thallium tin triiodide in R-3 by r²SCAN+rVV10 → average volume per atom 44.1 Å³ per atom
NbWRuNi5 in Pmm2 by SG4 → average volume per atom 12.2 Å³ per atom